When Hg<sub>3</sub>Se<sub>2</sub>Te (space group No. 156) is calculated with r2SCAN+SOC, the conventional cell volume is 374.4 Å³ and the number of atoms in the cell is 12.

We ran MACE-MPA-0+D3(BJ) (machine-learned potential) on Al<sub>4</sub>P<sub>3</sub>As (space group No. 38) and found that its conventional cell volume is 331.4 Å³, its number of formula units Z is 2 and its volume per atom is 20.71 Å³.

When ordered Ge<sub>0.5</sub>Si<sub>0.5</sub>O<sub>2</sub> (space group No. 150) is calculated with SCAN, the conventional cell volume is 200.0 Å³, the number of atoms in the cell is 12 and the volume per atom is 16.67 Å³.

When Cu2O (space group Pn-3m) is calculated with SCAN+rVV10, the conventional cell volume (Z = 2) is 76.08 Å³.

We ran PBE on ZrPtGe (space group No. 216) and found that its conventional cell volume (12 atoms) is 239.5 Å³.

When TlCu<sub>4</sub>Se<sub>3</sub> (space group No. 123) is calculated with r2SCAN+rVV10, the conventional cell volume is 151.5 Å³ and the number of formula units Z is 1.

When Pd<sub>7</sub>Pb<sub>8</sub> (space group No. 10) is calculated with PET-MAD-S 1.6 (machine-learned potential), the conventional cell volume (15 atoms) is 332.8 Å³ and the volume per atom is 22.19 Å³.

When HfNbN2 (space group I41/amd) is calculated with PET-OMAD-S (machine-learned potential), the conventional cell volume (Z = 4) is 174.8 Å³.

When Al<sub>3</sub>N<sub>2</sub>P (space group No. 44) is calculated with PET-OMat-S (machine-learned potential), the conventional cell volume is 160.0 Å³ and the number of formula units Z is 2.

We ran r2SCAN+U on Y<sub>2</sub>Cr<sub>2</sub>O<sub>7</sub> (space group No. 88) and found that its conventional cell volume is 491.9 Å³, its number of formula units Z is 4 and its volume per atom is 11.18 Å³.

We ran r2SCAN+rVV10 on SrCa3Ni (space group P-1) and found that its conventional cell volume is 357.9 Å³ and its number of atoms in the cell is 10.

When Ta<sub>4</sub>CuAgAl<sub>6</sub> (space group No. 12) is calculated with MACE-MPA-0 (machine-learned potential), the conventional cell volume is 379.6 Å³ and the number of formula units Z is 2.

When TaNb2Mo5 (space group I4/mmm) is calculated with PET-OMat-S (machine-learned potential), the conventional cell volume (16 atoms) is 265.9 Å³ and the volume per atom is 16.62 Å³.

We ran r2SCAN+rVV10 on Cu<sub>2</sub>Cr<sub>2</sub>Ti<sub>3</sub>Se<sub>8</sub> (space group No. 164) and found that its conventional cell volume (Z = 1) is 294.9 Å³.

When C<sub>2</sub>H<sub>9</sub>N<sub>4</sub>O<sub>4</sub>P (space group No. 9) is calculated with rVV10, the conventional cell volume is 723.4 Å³ and the number of formula units Z is 4.

When FeIr3 (space group Pm-3m) is calculated with vdW-DF, the conventional cell volume (Z = 1) is 58.36 Å³.

When ordered BaCd<sub>2</sub>PSb<sub>0.5</sub>As<sub>0.5</sub> (space group No. 107) is calculated with r2SCAN, the conventional cell volume is 626.3 Å³ and the number of atoms in the cell is 20.

We ran GFN1-xTB (tight binding) on Ga<sub>2</sub>PAs (space group No. 164) and found that its conventional cell volume is 308.7 Å³ and its number of formula units Z is 4.

We ran r2SCAN on InAlTeO<sub>6</sub> (space group No. 163) and found that its conventional cell volume is 198.9 Å³ and its number of formula units Z is 2.

When Sr<sub>2</sub>ScBiO<sub>6</sub> (space group No. 148) is calculated with PBEsol, the conventional cell volume (hexagonal axes, Z = 3) is 413.4 Å³.

We ran HSE06 on SrCoCuZn (space group No. 160) and found that its conventional cell volume (hexagonal axes, Z = 3) is 265.2 Å³.

We ran r2SCAN+rVV10 on Cs2MgTe2 (space group P-4m2) and found that its conventional cell volume is 203.5 Å³, its number of atoms in the cell is 5 and its volume per atom is 40.70 Å³.

We ran r2SCAN on Pd<sub>3</sub>Ge (space group No. 140) and found that its conventional cell volume (Z = 4) is 238.2 Å³.

We ran r2SCAN on Zn<sub>2</sub>MoO<sub>5</sub> (space group No. 11) and found that its conventional cell volume is 217.4 Å³, its number of atoms in the cell is 16 and its volume per atom is 13.59 Å³.

When GaAlAsSb (space group R3m) is calculated with PET-OMat-S (machine-learned potential), the conventional cell volume (hexagonal axes) is 324.7 Å³ and the number of formula units Z is 3.

We ran r2SCAN on Li3TiPt4 (space group I4/mmm) and found that its conventional cell volume (Z = 2) is 213.0 Å³.

When ZrRuPdAl (space group No. 216) is calculated with r2SCAN, the conventional cell volume (Z = 4) is 254.6 Å³.

When B19 TiPt (space group No. 51) is calculated with PBEsol, the conventional cell volume is 60.45 Å³ and the number of formula units Z is 2.

When strontium peroxide (space group No. 15) is calculated with r2SCAN, the conventional cell volume (Z = 4) is 181.2 Å³ and the volume per atom is 15.10 Å³.

We ran r2SCAN on K2CdO2 (space group Pbcn) and found that its conventional cell volume is 381.4 Å³, its number of atoms in the cell is 20 and its volume per atom is 19.07 Å³.

We ran SevenNet-0 (machine-learned potential) on In<sub>2</sub>Ge<sub>2</sub>S<sub>7</sub> (space group No. 227) and found that its conventional cell volume (88 atoms) is 1827 Å³.

We ran r2SCAN+rVV10 on Ca(OH)Cl (space group P63mc) and found that its conventional cell volume is 124.7 Å³ and its number of atoms in the cell is 8.